Calculations on NiAs-type MgTe ((0001) plane strained biaxially by +4.5%) with r²SCAN yield a mean electron mass of 0.29 m_e.